* Ta(SeO3)F3 (space group P3, trigonal): vdW-DF-cx total spin moment 0.00 μB per formula unit
* Ca2HgSi (space group Fm-3m): r2SCAN meta-GGA total spin moment 0.00 μB/formula unit
* SnMoN2 (space group Pbca): r2SCAN+rVV10 total magnetic moment 0.00 μB/formula unit
* SrPbRu2O6 (space group I-42m, tetragonal): r2SCAN meta-GGA (remark: another spin order may be lower) net magnetic moment 3.97 μB per formula unit
* PbRuO3 (space group Pm-3m, cubic): DFT-LDA (remark: doubtful; another spin order may be lower) net magnetic moment 1.23 μB/formula unit
* thortveitite-type indium disilicate: r2SCAN meta-GGA net moment 0.00 μB/formula unit
* LiCaH3 (space group R-3c, rhombohedral): r2SCAN+rVV10 magnetic moment 0.00 μB/formula unit
* Ir2MnSn (space group Pmmm): r2SCAN meta-GGA total magnetic moment 0.00 μB/formula unit
* Lu6TeO12 (space group R-3, rhombohedral): r2SCAN meta-GGA total magnetic moment per formula unit 0.00 μB
* LiNbFeCoP2 (space group P-4m2): r2SCAN meta-GGA magnetic moment 0.00 μB per formula unit
* Fe3GaC (space group Pm-3m, cubic): PBE+D2 (remark: other calculations of this phase find no net moment) total spin moment 3.18 μB per formula unit
* MnCoSn (space group Cmcm, orthorhombic): BEEF-vdW (remark: other calculations of this phase find no net moment) net moment per formula unit 4.04 μB
* NiRhSe4 (space group Pca21, orthorhombic): r2SCAN meta-GGA magnetic moment 0.00 μB per formula unit
* SrMo2O4 (space group I41/amd): WC magnetic moment per formula unit 0.00 μB
* AlB2-type TiB2 (space group P6/mmm): r2SCAN meta-GGA magnetic moment 0.00 μB per formula unit
* cubic K2LiAlF6 (space group Fm-3m): r2SCAN+rVV10 net magnetic moment per f.u. 0.00 Bohr magnetons
* Ca3CuSi2 (space group Pnma, orthorhombic): r2SCAN+rVV10 total spin moment per formula unit 0.00 μB
* PbEuTe2 (space group P4/mmm, tetragonal): r2SCAN+rVV10 magnetic moment 0.00 μB/formula unit
* Cu2ZnB2S5 (space group C2, monoclinic): HSEsol net magnetic moment per f.u. 0.00 Bohr magnetons
* (C4H4N2)(I2) (space group P-1, triclinic): r2SCAN+rVV10 total spin moment per formula unit 0.00 μB
* L12 FeNi3: DFT-LDA total magnetic moment 4.58 μB/formula unit
* Sb4Se3SI4 (space group Pm, monoclinic): r2SCAN+rVV10 net magnetic moment 0.00 μB per formula unit
* ScMn2Al (space group I4/mmm, tetragonal): r2SCAN meta-GGA net magnetic moment 0.00 μB/formula unit
* BaRhAsO6 (space group P-31c, trigonal): DFT (PBEsol) (remark: another spin order may be lower) magnetic moment 2.00 μB/formula unit